Lu2NS (P63/mmc); PBEsol with the coupling to phonons; Sommerfeld constant γ 4.21 mJ/(mol K²)
monoclinic SnN2F2 (Cm, monoclinic); r2SCAN+rVV10; second-order elastic constant C11 20.3 GPa; second-order elastic constant C12 13.9 GPa; second-order elastic constant C13 5.6 GPa; second-order elastic constant C22 32.7 GPa; second-order elastic constant C23 9.5 GPa; second-order elastic constant C33 10.9 GPa